First-principles data

Task: estimate the r²SCAN result for AgGa₃Pt₄Y₂ (P4̄m2).
Answer: reflectance (450 nm) 40 %, reflectance (550 nm) 52 %, reflectance (633 nm) 59 % and reflectance (650 nm) 59 %

Task: estimate the r²SCAN result for La2PdAu3Zn4 (P-4m2).
Answer: reflectance (450 nm) 57 %, reflectance (550 nm) 58 %, reflectance (633 nm) 63 % and reflectance (650 nm) 65 %

Q: What does r²SCAN give for AlMo₈V₂ (C2/m)?
A: The reflectance (450 nm) is 58 %, the reflectance (550 nm) is 60 %, the reflectance (633 nm) is 63 % and the reflectance (650 nm) is 64 %.

Task: estimate the r2SCAN+rVV10 result for ZrBi2 (I4/mcm).
Answer: reflectance (450 nm) 56 %, reflectance (550 nm) 58 %, reflectance (633 nm) 58 % and reflectance (650 nm) 57 %

Task: estimate the r²SCAN result for W2RuB2 (P4/mnc).
Answer: reflectance (450 nm) 54 %, reflectance (550 nm) 61 %, reflectance (633 nm) 66 % and reflectance (650 nm) 66 %

Q: What does r²SCAN give for C₂La₂Mo (P4₂/mnm)?
A: The reflectance (450 nm) is 46 %, the reflectance (550 nm) is 51 %, the reflectance (633 nm) is 52 % and the reflectance (650 nm) is 52 %.

Q: What does r²SCAN give for CuTi3S6 (R-3)?
A: The reflectance (450 nm) is 30 %, the reflectance (550 nm) is 35 %, the reflectance (633 nm) is 35 % and the reflectance (650 nm) is 34 %.

Q: What does r²SCAN give for V3CrMn4 (P4/mmm)?
A: The reflectance (450 nm) is 45 %, the reflectance (550 nm) is 45 %, the reflectance (633 nm) is 51 % and the reflectance (650 nm) is 53 %.

Task: estimate the r²SCAN result for Sc5Sn3 (P63/mcm).
Answer: reflectance (450 nm) 48 %, reflectance (550 nm) 48 %, reflectance (633 nm) 55 % and reflectance (650 nm) 55 %

Task: estimate the r2SCAN+rVV10 result for SnTeY₂ (P4/mmm).
Answer: reflectance (450 nm) 36 %, reflectance (550 nm) 36 %, reflectance (633 nm) 36 % and reflectance (650 nm) 36 %

Q: What does r²SCAN give for AlNbPd (Cmcm)?
A: The reflectance (450 nm) is 50 %, the reflectance (550 nm) is 52 %, the reflectance (633 nm) is 57 % and the reflectance (650 nm) is 58 %.

Q: What does r²SCAN give for MnSi₂Ti₂ (Immm)?
A: The reflectance (450 nm) is 49 %, the reflectance (550 nm) is 49 %, the reflectance (633 nm) is 48 % and the reflectance (650 nm) is 48 %.

Q: What does r²SCAN give for GaPt₆Y (P4/mmm)?
A: The reflectance (450 nm) is 59 %, the reflectance (550 nm) is 56 %, the reflectance (633 nm) is 56 % and the reflectance (650 nm) is 56 %.

Q: What does r²SCAN give for Ca₂Ir₃PtSn₄ (P4̄m2)?
A: The reflectance (450 nm) is 45 %, the reflectance (550 nm) is 54 %, the reflectance (633 nm) is 62 % and the reflectance (650 nm) is 62 %.

Q: What does r²SCAN give for Sc3Ni4Ga2 (C2/m)?
A: The reflectance (450 nm) is 47 %, the reflectance (550 nm) is 52 %, the reflectance (633 nm) is 52 % and the reflectance (650 nm) is 52 %.

Q: What does r²SCAN give for L21 AlCu₂Mn?
A: The reflectance (450 nm) is 29 %, the reflectance (550 nm) is 47 %, the reflectance (633 nm) is 70 % and the reflectance (650 nm) is 72 %.

Q: What does r²SCAN give for Ga₇GeNi₂Y₂ (I4mm)?
A: The reflectance (450 nm) is 56 %, the reflectance (550 nm) is 60 %, the reflectance (633 nm) is 59 % and the reflectance (650 nm) is 58 %.

Task: estimate the r²SCAN result for ordered MoAs₀.₅P₁.₅ (Cm).
Answer: reflectance (450 nm) 48 %, reflectance (550 nm) 48 %, reflectance (633 nm) 48 % and reflectance (650 nm) 47 %

Task: estimate the r²SCAN result for AlGa₂Ti₂ (P4/m).
Answer: reflectance (450 nm) 48 %, reflectance (550 nm) 50 %, reflectance (633 nm) 52 % and reflectance (650 nm) 52 %

Q: What does r²SCAN give for Tl8Pb (I4/mmm)?
A: The reflectance (450 nm) is 76 %, the reflectance (550 nm) is 72 %, the reflectance (633 nm) is 74 % and the reflectance (650 nm) is 74 %.

Q: What does r²SCAN give for B₈Sc₃Zr (P6/mmm)?
A: The reflectance (450 nm) is 43 %, the reflectance (550 nm) is 41 %, the reflectance (633 nm) is 34 % and the reflectance (650 nm) is 32 %.

Task: estimate the r²SCAN result for Ta₈Tc (I4/mmm).
Answer: reflectance (450 nm) 52 %, reflectance (550 nm) 49 %, reflectance (633 nm) 48 % and reflectance (650 nm) 49 %

Task: estimate the r²SCAN result for Hf₂In₃ (P4/m).
Answer: reflectance (450 nm) 54 %, reflectance (550 nm) 52 %, reflectance (633 nm) 53 % and reflectance (650 nm) 53 %

Task: estimate the r²SCAN result for Ir₂NbTi₃ (Cmmm).
Answer: reflectance (450 nm) 56 %, reflectance (550 nm) 65 %, reflectance (633 nm) 67 % and reflectance (650 nm) 67 %

Q: What does r²SCAN give for Al₂CuSc (Cmcm)?
A: The reflectance (450 nm) is 53 %, the reflectance (550 nm) is 56 %, the reflectance (633 nm) is 58 % and the reflectance (650 nm) is 58 %.

Task: estimate the r²SCAN result for AgCa₃Cu₈ (R3m).
Answer: reflectance (450 nm) 54 %, reflectance (550 nm) 61 %, reflectance (633 nm) 66 % and reflectance (650 nm) 68 %

Q: What does r²SCAN give for Al₂BCo₂La (P4/mmm)?
A: The reflectance (450 nm) is 41 %, the reflectance (550 nm) is 46 %, the reflectance (633 nm) is 44 % and the reflectance (650 nm) is 43 %.

Q: What does r²SCAN give for C₃GaNb₄ (P6₃/mmc)?
A: The reflectance (450 nm) is 57 %, the reflectance (550 nm) is 59 %, the reflectance (633 nm) is 59 % and the reflectance (650 nm) is 58 %.

Q: What does r²SCAN give for Ag₃Al₂Ga₈ (C2/m)?
A: The reflectance (450 nm) is 78 %, the reflectance (550 nm) is 77 %, the reflectance (633 nm) is 78 % and the reflectance (650 nm) is 78 %.

Task: estimate the r²SCAN result for MoPt₆Rh₂ (P4₂/mnm).
Answer: reflectance (450 nm) 73 %, reflectance (550 nm) 76 %, reflectance (633 nm) 77 % and reflectance (650 nm) 77 %

Task: estimate the r2SCAN+rVV10 result for Cu₂HgS₂SnTe₂ (C2).
Answer: reflectance (450 nm) 30 %, reflectance (550 nm) 31 %, reflectance (633 nm) 32 % and reflectance (650 nm) 33 %

Q: What does r²SCAN give for InIrPdSc (F4̄3m)?
A: The reflectance (450 nm) is 42 %, the reflectance (550 nm) is 40 %, the reflectance (633 nm) is 46 % and the reflectance (650 nm) is 47 %.